Computed values

CuMg₂Y₂ (space group Ibam) | r2SCAN | elastic constant (C11) 94.0 GPa | elastic constant (C12) 32.0 GPa | elastic constant (C13) 23.6 GPa | elastic constant (C22) 105 GPa | elastic constant (C23) 28.2 GPa | elastic constant (C33) 71.2 GPa
C₈H₁₀Cl₂N₆Zn (space group C2/c) | r²SCAN+rVV10 | elastic constant (C11) 21.5 GPa | elastic constant (C12) 6.1 GPa | elastic constant (C13) 7.6 GPa | elastic constant (C22) 20.0 GPa | elastic constant (C23) 12.8 GPa | elastic constant (C33) 33.4 GPa
AgSc(SO4)2 (space group C2/m) | r2SCAN | elastic constant (C11) 77.3 GPa | elastic constant (C12) 44.3 GPa | elastic constant (C13) 25.1 GPa | elastic constant (C22) 141 GPa | elastic constant (C23) 39.2 GPa | elastic constant (C33) 47.6 GPa
Ti₂La₂O₅Se₂ (space group C2/m) | r2SCAN | elastic constant (C11) 193 GPa | elastic constant (C12) -6.2 GPa | elastic constant (C13) 59.4 GPa | elastic constant (C22) 208 GPa | elastic constant (C23) 60.5 GPa | elastic constant (C33) 92.9 GPa
calcium triphosphide (space group C2/m) | r2SCAN (remark: elastically unstable) | elastic constant (C44) -4.3 GPa | elastic constant (C55) 42.3 GPa | elastic constant (C66) 49.4 GPa | elastic constant (C15) -3.5 GPa | elastic constant (C25) 5.5 GPa | elastic constant (C35) 15.4 GPa
TiCuTe₂ (space group P2₁/m) | r2SCAN | elastic constant (C11) 90.3 GPa | elastic constant (C12) 29.2 GPa | elastic constant (C13) 28.8 GPa | elastic constant (C22) 98.5 GPa | elastic constant (C23) 39.7 GPa | elastic constant (C33) 117 GPa
vanadium dioxyfluoride (space group Cc) | r2SCAN | elastic constant (C44) 66.5 GPa | elastic constant (C55) 30.9 GPa | elastic constant (C66) 64.2 GPa | elastic constant (C15) -11.3 GPa | elastic constant (C25) -0.6 GPa | elastic constant (C35) -13.7 GPa
KRb₂As₂Cl₉ (space group P321) | r²SCAN+rVV10 | elastic constant (C11) 28.1 GPa | elastic constant (C12) 12.7 GPa | elastic constant (C13) 11.1 GPa | elastic constant (C33) 40.0 GPa | elastic constant (C44) 10.7 GPa | elastic constant (C14) 0.9 GPa
AlYBaS₄ (space group P2₁/m) | r²SCAN+rVV10 (remark: elastically unstable) | elastic constant (C46) -7.1 GPa
PtNiW (space group Imm2) | r2SCAN | elastic constant (C11) 515 GPa | elastic constant (C12) 232 GPa | elastic constant (C13) 143 GPa | elastic constant (C22) 389 GPa | elastic constant (C23) 257 GPa | elastic constant (C33) 504 GPa
NiAgZn6 (space group P4/mmm) | r2SCAN | elastic constant (C11) 137 GPa | elastic constant (C12) 109 GPa | elastic constant (C13) 103 GPa | elastic constant (C33) 139 GPa | elastic constant (C44) 62.9 GPa | elastic constant (C66) 70.0 GPa
Rh₂La₃Ca₂ (space group C2/m) | r2SCAN | elastic constant (C46) -1.4 GPa
SrBa₅As₄ (space group Immm) | r²SCAN+rVV10 | elastic constant (C44) 4.8 GPa | elastic constant (C55) 7.7 GPa | elastic constant (C66) 15.0 GPa
NaTmSe₂O₈ (space group P1̄) | r2SCAN | elastic constant (C45) 4.8 GPa | elastic constant (C46) 2.0 GPa | elastic constant (C56) -0.7 GPa
Mn₄WTa (space group P3̄m1) | r2SCAN | elastic constant (C11) 270 GPa | elastic constant (C12) 20.6 GPa | elastic constant (C13) 63.4 GPa | elastic constant (C33) 320 GPa | elastic constant (C44) 105 GPa | elastic constant (C14) 2.0 GPa
Rh₂Y₃B₂N₃ (space group I4/mmm) | r2SCAN | elastic constant (C11) 279 GPa | elastic constant (C12) 123 GPa | elastic constant (C13) 147 GPa | elastic constant (C33) 380 GPa | elastic constant (C44) 104 GPa | elastic constant (C66) 127 GPa
Cd₃Y (space group Cmcm) | r2SCAN | elastic constant (C11) 70.2 GPa | elastic constant (C12) 57.2 GPa | elastic constant (C13) 52.2 GPa | elastic constant (C22) 97.8 GPa | elastic constant (C23) 31.7 GPa | elastic constant (C33) 123 GPa
VMg₂N₃ (space group Cmc2₁) | r2SCAN | elastic constant (C44) 79.5 GPa | elastic constant (C55) 79.5 GPa | elastic constant (C66) 57.7 GPa
Ba2SiSe2S2 (space group P21/m) | r²SCAN+rVV10 | elastic constant (C44) 20.5 GPa | elastic constant (C55) 21.9 GPa | elastic constant (C66) 6.8 GPa | elastic constant (C15) -16.2 GPa | elastic constant (C25) 1.3 GPa | elastic constant (C35) 0.5 GPa
Zr2CoPd (space group C2/m) | r2SCAN | elastic constant (C44) 41.7 GPa | elastic constant (C55) 41.0 GPa | elastic constant (C66) 35.7 GPa | elastic constant (C15) -0.7 GPa | elastic constant (C25) -2.0 GPa | elastic constant (C35) 3.4 GPa
SnAu₂K₂S₄ (space group P1̄) | r²SCAN+rVV10 | elastic constant (C24) 1.3 GPa | elastic constant (C25) -0.2 GPa | elastic constant (C26) -0.5 GPa | elastic constant (C34) -8.3 GPa | elastic constant (C35) 0.7 GPa | elastic constant (C36) 2.1 GPa
Pd3(AsO4)2 (space group P-1) | r2SCAN | elastic constant (C45) -11.1 GPa | elastic constant (C46) 13.9 GPa | elastic constant (C56) -18.7 GPa
Bi₂Te₂S (space group R3m) | r²SCAN+rVV10 and r²SCAN | elastic constant (C11) 76.9 GPa | elastic constant (C12) 24.3 GPa | elastic constant (C13) 20.3 GPa | elastic constant (C33) 34.9 GPa | elastic constant (C44) 19.8 GPa | elastic constant (C14) -10.2 GPa
PaTlCs₂S₄ (space group P2/m) | r²SCAN+rVV10 | elastic constant (C46) 5.4 GPa
Ga₃Pt₄Sr₂As (space group P4̄m2) | r2SCAN | elastic constant (C11) 163 GPa | elastic constant (C12) 59.1 GPa | elastic constant (C13) 95.4 GPa | elastic constant (C33) 147 GPa | elastic constant (C44) 33.0 GPa | elastic constant (C66) -0.1 GPa
C₆H₈K₂O₈ (space group P2₁/c) | r²SCAN+rVV10 | elastic constant (C46) -1.3 GPa
Au₂Sr₂Ge (space group C2/m) | r2SCAN | elastic constant (C46) 2.8 GPa
cesium nickel tribromide (space group P6₃/mmc) | r²SCAN+U+rVV10 | elastic constant (C11) 36.2 GPa | elastic constant (C12) 12.1 GPa | elastic constant (C13) 7.5 GPa | elastic constant (C33) 55.2 GPa | elastic constant (C44) 6.2 GPa
InAu₄Hf (space group C2/m) | r2SCAN | elastic constant (C11) 246 GPa | elastic constant (C12) 119 GPa | elastic constant (C13) 103 GPa | elastic constant (C22) 157 GPa | elastic constant (C23) 112 GPa | elastic constant (C33) 158 GPa
Gd2Re3B6 (space group C2/c) | r2SCAN | elastic constant (C11) 452 GPa | elastic constant (C12) 150 GPa | elastic constant (C13) 121 GPa | elastic constant (C22) 402 GPa | elastic constant (C23) 141 GPa | elastic constant (C33) 404 GPa
V2Te9 (space group C2/c) | r²SCAN+rVV10 | elastic constant (C11) 42.4 GPa | elastic constant (C12) 10.0 GPa | elastic constant (C13) 9.6 GPa | elastic constant (C22) 26.4 GPa | elastic constant (C23) 7.8 GPa | elastic constant (C33) 46.2 GPa
Ca₂GeSe₄ (space group Pnma) | r²SCAN+rVV10 | elastic constant (C11) 45.5 GPa | elastic constant (C12) 31.3 GPa | elastic constant (C13) 26.0 GPa | elastic constant (C22) 58.0 GPa | elastic constant (C23) 30.3 GPa | elastic constant (C33) 78.3 GPa